## ThPt2Si2 (space group Fmmm)
SevenNet-l3i5 (machine-learned potential) results
volume of the conventional unit cell: 362.9 Å³
number of formula units Z: 4